crystal	space group	method	remark	result
TiPd2	I4/mmm	EAM (force field)	doubtful: it relaxed to a cell whose proportions differ from the given one's by over 8%	unit cell volume (6 atoms) 97.61 Å³; volume per atom 16.27 Å³
β-MoSi$_2$	No. 180	LDA	-	unit cell volume 117.3 Å³; number of atoms in the cell 9
hexagonal intermetallic YbPdPb	No. 189	r2SCAN	-	unit cell volume (9 atoms) 204.1 Å³
hexagonal ytterbium silver arsenide (YbAgAs)	No. 189	r2SCAN	-	unit cell volume (Z = 3) 187.8 Å³
tetragonal intermetallic Fe$_2$CoMn$_2$Ni	No. 99	MACE-MPA-0 (machine-learned potential)	-	unit cell volume (6 atoms) 65.60 Å³
KCrCl3	C2/c	r2SCAN+U+rVV10	-	unit cell volume 480.6 Å³; number of formula units Z 4
Zr3CN2	C2/m	PET-OMat-S (machine-learned potential)	-	unit cell volume 149.4 Å³; number of formula units Z 2
Na	Im-3m	r2SCAN	-	unit cell volume 75.36 Å³; number of atoms in the cell 2
antifluorite Mg$_2$Ge	No. 225	PBEsol	-	unit cell volume (Z = 4) 257.8 Å³
monoclinic thallium copper bromide (Tl$_2$Cu$_3$Br$_8$)	No. 12	r2SCAN+rVV10	-	unit cell volume 750.6 Å³; number of atoms in the cell 26
orthorhombic intermetallic PrPt$_5$	No. 65	PET-OMat-S (machine-learned potential)	-	unit cell volume 226.3 Å³; number of formula units Z 2
rhombohedral Gd2 H4 S1	No. 166	r2SCAN	-	unit cell volume (hexagonal axes) 259.3 Å³; number of formula units Z 3
Si3NbC4	Cmmm	PET-OMat-S (machine-learned potential)	-	unit cell volume (16 atoms) 149.7 Å³
monoclinic As8 B1 Ga7	No. 6	r2SCAN	-	unit cell volume (Z = 1) 342.8 Å³
monoclinic Cs1 Fe2 O18 P6	No. 12	r2SCAN+U	-	unit cell volume (54 atoms) 786.8 Å³
CaLaPdCu	Pm	optB88-vdW	-	unit cell volume (Z = 1) 96.13 Å³
orthorhombic manganese iron silicide (Mn$_2$Fe$_2$Si)	No. 19	r2SCAN	-	unit cell volume (20 atoms) 253.4 Å³
rhombohedral barium calcium silicide (Ba$_2$CaSi$_6$)	No. 148	PET-OMAD-S (machine-learned potential)	-	unit cell volume (hexagonal axes) 633.4 Å³; number of formula units Z 3
tetragonal europium platinum hydride (EuPt$_2$H$_6$)	No. 123	r2SCAN	-	unit cell volume 95.13 Å³; number of atoms in the cell 9
Cr6GaGe	Pm-3	SevenNet-0 (machine-learned potential)	-	unit cell volume (Z = 1) 96.55 Å³; volume per atom 12.07 Å³
monoclinic Al2 Ga2 P3 Sb1	No. 5	PBEsol	-	unit cell volume 354.5 Å³; number of formula units Z 2; volume per atom 22.16 Å³
tetragonal intermetallic SrRhSn	No. 129	PBEsol	-	unit cell volume (6 atoms) 150.1 Å³
orthorhombic cobalt platinum oxide (CoPt$_3$O$_6$)	No. 65	r2SCAN	-	unit cell volume (20 atoms) 222.8 Å³; volume per atom 11.14 Å³
monoclinic scandium gold vanadium oxide (ScAuV$_2$O$_7$)	No. 5	r2SCAN-L	-	unit cell volume (Z = 2) 301.9 Å³
hexagonal potassium lithium tungsten oxide (KLiWO$_4$)	No. 173	r2SCAN+rVV10	-	unit cell volume 236.7 Å³; number of atoms in the cell 14
hexagonal osmium boride (Os$_2$B$_3$)	No. 194	r2SCAN	-	unit cell volume (Z = 2) 95.60 Å³; volume per atom 9.560 Å³
tetragonal ytterbium nickel arsenide (YbNi$_4$As$_2$)	No. 136	PET-OMat-S (machine-learned potential)	-	unit cell volume 194.2 Å³; number of atoms in the cell 14; volume per atom 13.87 Å³
triclinic Br1 Cl4 Hf2 I3	No. 1	r2SCAN+D3(BJ)	-	unit cell volume 341.0 Å³; number of formula units Z 1
tetragonal Cl6 H8 Mn1 N2	No. 87	r2SCAN+U+rVV10	-	unit cell volume (34 atoms) 453.2 Å³
tetragonal gallium phosphide (GaP)	No. 107	SCAN	-	unit cell volume 71.77 Å³; number of atoms in the cell 4
cubic intermetallic ScNi$_4$Cd	No. 216	r2SCAN	-	unit cell volume 316.6 Å³; number of atoms in the cell 24
tetragonal intermetallic V$_2$Pd	No. 129	HSE06	-	unit cell volume (6 atoms) 81.94 Å³; volume per atom 13.66 Å³